First-principles data

Q: What does DFT (r2SCAN) give for CaS2O6 [R-3]?
A: The conventional cell volume (hexagonal axes) is 446.9 Å³ and the number of formula units Z is 3.

Q: What does DFT (r2SCAN) give for LiScZr2N4 [R-3m]?
A: The unit cell volume (hexagonal axes) is 281.8 Å³, the number of formula units Z is 3 and the volume per atom is 11.74 Å³.

Q: What does LC-ωPBE+SOC give for TlAsTe2 [R3m]?
A: The unit cell volume (hexagonal axes) is 370.4 Å³ and the number of atoms in the cell is 12.

Q: What does PET-OMat-S (machine-learned potential) give for Ru2MoNi [P2/m]?
A: The unit cell volume (Z = 1) is 55.02 Å³.

Q: What does r²SCAN+U give for Ca3V2O8 (calcium orthovanadate) [C2/c]?
A: The conventional cell volume is 664.6 Å³, the number of formula units Z is 4 and the volume per atom is 12.78 Å³.

Q: What does DFT (r2SCAN) give for CoNi2Ga2Ge [Cmcm]?
A: The cell volume is 329.5 Å³ and the number of formula units Z is 4.

Task: estimate the DFT (PBE) result for NbWNiSi6 [I4mm].
Answer: unit-cell volume 245.5 Å³ and number of formula units Z 2

Task: estimate the DFT (r2SCAN) result for Sr2VN3 [Cmce].
Answer: unit-cell volume 771.8 Å³ and number of formula units Z 8